Computed values

[r²SCAN] L21 Fe2SiTi: Frohlich constant for electrons = 0.425, polaron binding energy for electrons = 23 meV, Fröhlich coupling constant α for holes = 0.225, h⁺ polaron binding energy = 12 meV, hole-polaron mass m_pol = 0.63 m0, average ħω_LO = 55 meV
[r²SCAN+rVV10 and r²SCAN] Sn2OF2 (C2/m): Frohlich constant for electrons = 2.85, polaron binding energy for electrons = 119 meV, electron polaron mass = 1.5 m0, Fröhlich coupling constant α for holes = 3.82, h⁺ polaron binding energy = 162 meV, average ħω_LO = 40 meV
[r²SCAN] dolomite-type B2O6SnSr: Frohlich constant for electrons = 3.00, polaron binding energy for electrons = 173 meV, electron polaron mass = 1.2 m0, Fröhlich coupling constant α for holes = 7.12, average ħω_LO = 56 meV
[r²SCAN] monoclinic Ca2LiN3Si (P2_1/c): Frohlich constant for electrons = 2.88, polaron binding energy for electrons = 185 meV, average ħω_LO = 62 meV
[r²SCAN] tetragonal O4PtSn (I4_1md): Frohlich constant for electrons = 0.818, polaron binding energy for electrons = 43 meV, electron polaron mass = 0.56 m0, Fröhlich coupling constant α for holes = 1.76, h⁺ polaron binding energy = 93 meV, hole-polaron mass m_pol = 3.1 m0
[r²SCAN] tetragonal NbP2S8 (P-4n2): Frohlich constant for electrons = 1.42, polaron binding energy for electrons = 63 meV, Fröhlich coupling constant α for holes = 1.92, h⁺ polaron binding energy = 87 meV, average ħω_LO = 44 meV
[r²SCAN] monoclinic As2Ga2Sr (P2/m): Frohlich constant for electrons = 0.268, polaron binding energy for electrons = 6.5 meV, electron polaron mass = 0.14 m0, Fröhlich coupling constant α for holes = 0.428, h⁺ polaron binding energy = 10 meV, hole-polaron mass m_pol = 0.33 m0
[r²SCAN] monoclinic GeO8SrV2 (C2/c): Frohlich constant for electrons = 5.38, polaron binding energy for electrons = 364 meV, Fröhlich coupling constant α for holes = 6.35, average ħω_LO = 63 meV
[r²SCAN] rhombohedral F6SnZn (R-3): Frohlich constant for electrons = 3.57, polaron binding energy for electrons = 174 meV, electron polaron mass = 1.2 m0, Fröhlich coupling constant α for holes = 9.83, average ħω_LO = 46 meV
[r²SCAN+rVV10 and r²SCAN] cubic antiperovskite BiNSr3: Frohlich constant for electrons = 0.786, polaron binding energy for electrons = 25 meV, electron polaron mass = 0.29 m0, Fröhlich coupling constant α for holes = 0.838, h⁺ polaron binding energy = 27 meV, hole-polaron mass m_pol = 0.40 m0